Y₄GaGeTe₂ (space group P2/m) by r2SCAN+rVV10 -> electronic density of states N(E_F) with SO coupling 0.51 per eV per atom
MgTiRhIr (space group F4̄3m) by r2SCAN meta-GGA -> electronic density of states N(E_F) with SO coupling 0.06 per eV per atom, cohesive energy including spin-orbit coupling 5.34 eV per atom
MgNiIrSn (space group F4̄3m) by r2SCAN meta-GGA -> electronic density of states N(E_F) with SO coupling 0.59 per eV per atom
Mo₂Rh₂Pt₅ (space group C2/m) by r2SCAN meta-GGA -> electronic density of states N(E_F) with SO coupling 0.86 per eV per atom
PaOsPO (space group P4/nmm) by r2SCAN meta-GGA -> electronic density of states N(E_F) with SO coupling 0.08 per eV per atom
Ta₂PdS₆ (space group C2/m) by r2SCAN+rVV10 -> electronic density of states N(E_F) with SO coupling 0.07 per eV per atom
HfWB₂ (space group Amm2) by r2SCAN meta-GGA -> electronic density of states N(E_F) with SO coupling 0.15 per eV per atom, cohesive energy including spin-orbit coupling 7.20 eV per atom
Tl₃Ce₃GeS₈ (space group R3̄m) by r2SCAN+rVV10 -> electronic density of states N(E_F) with SO coupling 0.92 per eV per atom
Hf₂Rh (space group I4/mmm) by r2SCAN meta-GGA -> electronic density of states N(E_F) with SO coupling 0.68 per eV per atom, cohesive energy including spin-orbit coupling 6.41 eV per atom
MgIr₂In₄ (space group R3̄m) by r2SCAN meta-GGA -> electronic density of states N(E_F) with SO coupling 0.41 per eV per atom
K₃Tl₂NpS₆ (space group C2/m) by r2SCAN+rVV10 -> electronic density of states N(E_F) with SO coupling 0.42 per eV per atom
Ta₁₂W (space group R3̄m) by r2SCAN meta-GGA -> electronic density of states N(E_F) with SO coupling 0.59 per eV per atom, cohesive energy including spin-orbit coupling 7.45 eV per atom
Ir2Al8Ge (space group C2/m) by r2SCAN meta-GGA -> electronic density of states N(E_F) with SO coupling 0.24 per eV per atom
BaAcAg₄ (space group P6/mmm) by r2SCAN meta-GGA -> electronic density of states N(E_F) with SO coupling 0.62 per eV per atom
Ag3Au (space group Pmmn) by r2SCAN meta-GGA -> electronic density of states N(E_F) with SO coupling 0.27 per eV per atom
La₂Rh₆SnB (space group R3̄m) by r2SCAN meta-GGA -> electronic density of states N(E_F) with SO coupling 0.63 per eV per atom